| Formula | Space group | Case | measured | Functional | Remark | Result |
|---|---|---|---|---|---|---|
| tetragonal ZrY2As3 | I4/mmm | - | - | r²SCAN | - | ΔE_hull 42 meV atom⁻¹; cohesion energy 5.37 eV per atom; total DOS at the Fermi energy 0.28 per eV per atom; band-structure Sommerfeld coefficient γ_band 3.90 mJ/(mol K²); D_calc 5.94 g cm⁻³ |
| monoclinic Zn4Pt2Ba3 | C2/m | - | - | r²SCAN | - | ΔE_hull 57 meV atom⁻¹; cohesion energy 3.12 eV per atom; total DOS at the Fermi energy 0.61 per eV per atom; band-structure Sommerfeld coefficient γ_band 12.96 mJ/(mol K²); D_calc 7.49 g cm⁻³; spin-orbit-corrected formation energy per atom -0.501 eV per atom |
| tetragonal FeGeSi | P4/nmm | double counting: fixed, bands: pbesol, kelvin: 600 | - | PBEsol+DMFT at 600 K with a fixed double counting | - | DMFT magnetic-ion character of the band-edge states (lesser of the two edge values, 0 if there is no gap or a broad band defines it) 0.00 %; electronic heat capacity coefficient by DMFT 3.6 mJ/(mol K²) |
| amorphous silicon-selenium (40 at.% Si and 60 at.% Se) | - | - | - | r2SCAN+rVV10 | a learned potential made the glass | vibrational entropy at 300 K 3.96 k_B per atom; ZPVE 41.6 meV atom⁻¹ |
| Sc4SbTeSe2 | P2/m | - | - | r²SCAN | - | ΔE_hull 49 meV atom⁻¹; cohesion energy 4.75 eV per atom; total DOS at the Fermi energy 0.53 per eV per atom; band-structure Sommerfeld coefficient γ_band 9.92 mJ/(mol K²); D_calc 5.34 g cm⁻³; spin-orbit-corrected formation energy per atom -1.501 eV per atom |
| hexagonal AlNbNi2 | P6_3/mmc | - | AlNbNi2 (Heusler, Fm-3m): Sommerfeld coefficient 8 mJ/(mol K²) | r²SCAN | - | ΔE_hull 0.0 meV atom⁻¹; cohesion energy 5.30 eV per atom; total DOS at the Fermi energy 0.51 per eV per atom; band-structure Sommerfeld coefficient γ_band 4.84 mJ/(mol K²); D_calc 7.35 g cm⁻³ |
| CuGaAlO4 | P4122 | - | - | r²SCAN | - | vibrational entropy S_vib at T = 50 K 3.5 J/(mol K); vibrational entropy S_vib at T = 100 K 20.3 J/(mol K); vibrational entropy S_vib at T = 200 K 66.5 J/(mol K); vibrational entropy S_vib at T = 298 K 110.6 J/(mol K); vibrational entropy S_vib at T = 600 K 212.1 J/(mol K); vibrational entropy S_vib at T = 1000 K 296.1 J/(mol K) |
| triclinic Cr2RbF12 | P1 | - | - | r2SCAN+U+rVV10 | - | ΔE_hull 12 meV atom⁻¹; total DOS at the Fermi energy 0.49 per eV per atom; band-structure Sommerfeld coefficient γ_band 17.2 mJ/(mol K²); D_calc 3.48 g cm⁻³ |
| monoclinic Sr4SiSe2 | C2/m | - | - | PET-MAD, harmonic, on a structure that the potential relaxed and DFT didn't | - | MLIP ratio of the top to the bottom of the first phonon gap (1 if gapless) 1; vibrational zero-point energy calculated with a machine learning force field 22.0 meV atom⁻¹; S_vib (298 K, MLIP) 290.5 J/(mol K) |
| Ti6Si2P | P-62m | - | - | r²SCAN | - | ΔE_hull 0.0 meV atom⁻¹; cohesion energy 5.43 eV per atom; total DOS at the Fermi energy 0.34 per eV per atom; band-structure Sommerfeld coefficient γ_band 7.20 mJ/(mol K²); D_calc 4.52 g cm⁻³ |
| monoclinic RuTa2 | C2/m | - | - | PBEsol+DMFT | - | Sommerfeld coefficient γ 5.235 mJ/(mol K²) |
| tetragonal Pd9Sc2Sb | P4/mmm | - | - | r²SCAN | - | ΔE_hull 3 meV atom⁻¹; cohesion energy 4.68 eV per atom; total DOS at the Fermi energy 0.19 per eV per atom; band-structure Sommerfeld coefficient γ_band 5.4 mJ/(mol K²); D_calc 10.21 g cm⁻³; spin-orbit-corrected formation energy per atom -0.712 eV per atom |
| hexagonal Ga2CuPdTi2 | P-6m2 | - | - | r²SCAN | - | ΔE_hull 16 meV atom⁻¹; cohesion energy 4.35 eV per atom; total DOS at the Fermi energy 0.41 per eV per atom; band-structure Sommerfeld coefficient γ_band 5.82 mJ/(mol K²); D_calc 7.51 g cm⁻³ |
| monoclinic Nb2NiMg2O8 | C2/c | - | - | r2SCAN+U | - | heat capacity Cv at 50 K 22 J/(mol K); heat capacity Cv at 100 K 82 J/(mol K); heat capacity Cv at 200 K 185 J/(mol K); heat capacity Cv at 298 K 240 J/(mol K); heat capacity Cv at 600 K 298 J/(mol K); heat capacity Cv at 1000 K 315 J/(mol K) |
| tetragonal SnRh4HfMg2 | P4/mmm | - | - | r²SCAN | - | ΔE_hull 0.0 meV atom⁻¹; cohesion energy 5.16 eV per atom; total DOS at the Fermi energy 0.26 per eV per atom; band-structure Sommerfeld coefficient γ_band 4.96 mJ/(mol K²); D_calc 10.04 g cm⁻³; spin-orbit-corrected formation energy per atom -0.804 eV per atom |
| trigonal Cu2ScLaSi2 | P-3m1 | - | - | r²SCAN | - | ΔE_hull 0.0 meV atom⁻¹; cohesion energy 4.87 eV per atom; total DOS at the Fermi energy 0.34 per eV per atom; band-structure Sommerfeld coefficient γ_band 4.80 mJ/(mol K²); D_calc 5.53 g cm⁻³ |